Simulation summary

formula, space group, case, method, remark, result
cubic Ba3Bi4Sn3, "I-43d, #220", -, r2SCAN, -, net magnetization 0.00 Bohr magnetons per atom
triclinic CuO6Y3, "P-1, #2", point defect V_Cu, r²SCAN with HSE06 band edges, -, number of unpaired electrons (q = +3) 2; number of unpaired electrons (q = +2) 1; number of unpaired electrons (q = +1) 0.00; number of unpaired electrons (q = 0) 1; number of unpaired electrons (q = -1) 0.00; number of unpaired electrons (q = -3) 0.00
rhombohedral CdIn4SSb4, "R3m, #160", -, r²SCAN+rVV10, -, net magnetization 0.00 Bohr magnetons per atom
tetragonal B2Fe5Mn2Si, "P4/mbm, #127", -, r2SCAN, -, 2p orbital population per B atom (occupied states) 2.8; centroid of the occupied B 2p PDOS (EF = 0) -4.71 eV
monoclinic F6MgV, "C2, #5", -, r²SCAN+U, -, V quadrupolar coupling magnitude 13.4 MHz; highest-frequency V NQR line 2.87 MHz
orthorhombic In4Li2Nd3, "Amm2, #38", (131) surface, r2SCAN, -, surface energy σ 0.95 J/m2
TlSrIn2Br5, Cmc21, -, r²SCAN+rVV10, -, thallium electric field gradient (Vzz) -9.55 ×10²¹ V/m²; η of the EFG at Tl 0.77; strontium electric field gradient (Vzz) -1.03 ×10²¹ V/m²; η of the EFG at Sr 1; Sr quadrupolar coupling magnitude 7.60 MHz; highest-frequency Sr NQR line 1.16 MHz
Ga2Ge7, P-43m, -, r2SCAN, -, heat of formation 0.18 eV per atom
Ni12Ga3Sn, P4/mmm, 119Sn Mössbauer spectrum, r2SCAN, -, Sn isomer shift relative to CaSnO3 or SnO2 1.41 mm/s; Sn quadrupole splitting -0.17 mm/s; tin electric field gradient (Vzz) 2.01 ×10²¹ V/m²; η of the EFG at Sn 0.00
monoclinic Mg2O8Pt3, "C2/m, #12", "point defect Cl_O, crystallographic site 4i, (x, y, z) = (0.4, 0, 0.63)", r²SCAN with HSE06 band edges, further charges may be stable, number of unpaired electrons (q = +1) 0.00; number of unpaired electrons (q = 0) 1
Ti2Ir3Sn2, R3m, -, r2SCAN, -, shortest Ir–Sn bond length 2.64 Å; shortest Ti–Ir bond length 2.66 Å
rhombohedral GaGePSi, "R3m, #160", -, r2SCAN, -, heat of formation -0.20 eV per atom
Y2AgAl3, Cm, -, PBEsol, -, shear modulus 49 GPa; modulus of elasticity in tension 124 GPa
monoclinic SbSe2, "C2/m, #12", -, r²SCAN+rVV10, -, single-crystal elastic constant C46 8.7 GPa
triclinic Gd2O15W4, "P-1, #2", -, r²SCAN shifted to the HSE06 gap, -, long-wavelength limit of the optical refractive index n∞ 1.98; electronic dielectric constant 3.91; n at 589 nm 2.02; long-wavelength birefringence 0.049; double refraction for 589 nm light 0.051; Abbe value 34
monoclinic Ag11AlCa, "C2/m, #12", -, r2SCAN, -, ε2^inter(0.5 eV) 110; ε2^inter(0.75 eV) 64; ε2^inter(1 eV) 42; ε2^inter(1.25 eV) 24; ε2^inter(1.5 eV) 17; ε2^inter(2 eV) 7.5
Sc3Zn9Al2, Immm, -, r2SCAN, -, ε2^inter(3 eV) 16; ε2^inter(5 eV) 9.1
Al5C3N, P63mc, holes, r²SCAN + spin-orbit coupling, "The undoped crystal's own electrons and holes change the coefficient by 10 μV/K or more up to 10¹⁸ per cm³ at 900 K, and the second set's often at heavier doping and lower temperature too. Those values hang on the gap, and on giving electrons and holes the same relaxation time. r2SCAN usually makes a gap too narrow. HSE06 gives these bands a gap of 1.62 eV", thermopower at 600 K for a doping level of 1e+18 cm⁻³ 723 μV K⁻¹; thermopower at 600 K for a doping level of 1e+19 cm⁻³ 525 μV K⁻¹; thermopower at 600 K for a doping level of 1e+20 cm⁻³ 326 μV K⁻¹; thermopower at 600 K for a doping level of 1e+21 cm⁻³ 124 μV K⁻¹
orthorhombic O5SiZn2, "Imm2, #44", -, HSE06, -, computed bandgap energy 4.38 eV
orthorhombic ordered Sc0.2In0.6Al0.2N, "Imm2, #44", +2% (001) biaxial strain, MACE-MPA-0 (machine-learned potential), -, strain energy Es 4.233 meV per atom; average in-plane stress (tensile positive) 2.257 GPa
orthorhombic ordered W0.25Mo0.75, "Immm, #71", "(011) surface, terminated by half a plane of Mo over Mo and W", r2SCAN, -, workfunction 3.61 eV
AgTlI2, I4/mcm, at 2 GPa, PBEsol, -, lowest zone-center optical phonon frequency (negative if imaginary) 23.60 cm^-1
Cs2AgScI6, Fm-3m, -, r²SCAN+rVV10, -, convex hull distance ΔE_hull 21 meV per atom; cohesion energy 3.13 eV per atom; ρ 4.86 g cm⁻³; formation energy E_f calculated with spin–orbit coupling (SOC) -1.345 eV per atom
orthorhombic Cu2La2Pb, "Cmmm, #65", (010) surface, r2SCAN, -, surface energy σ 0.95 J/m2
MgCdSeS, P1, -, HSE06, -, volume 25.1 Å3/atom
orthorhombic B3NbSc, "Cmcm, #63", -, r2SCAN, -, ρλ along the worst axis 20.5 ×10⁻¹⁶ Ω m²
monoclinic AsFHg2O4, "C2/c, #15", "point defect V_O, Wyckoff position 8f (0.14, 0.3, 0.36)", HSE06, further charges may be stable, trap level Et − Ev (0/2+) 1.52 eV; trap depth Ec − Et (0/2+) 0.69 eV
Mg4P6N12Te, P1, -, r2SCAN, -, volume 12.7 Å3/atom
orthorhombic CuSe3Y4, "Cmmm, #65", -, r2SCAN, -, density of states at the Fermi level 0.61 per eV per atom
tetragonal MnNTi, "P4/mmm, #123", "double counting: following, bands: r2scan, kelvin: 600", r²SCAN+DMFT at 600 K, -, magnetic-ion PDOS normalized to the total DOS at the poorer DMFT gap edge (0 when the gap is absent or determined by a wide band) 0.00 %
RuGa on AlGaAs2(110), -, -, r2SCAN, -, interface energy 0.89 J/m2
triclinic CrGe2S14Y6, "P1, #1", "(011) surface, terminated by S over S and Y, from the bulk band edges", r2SCAN, -, E_vac − E_CBM 3.76 eV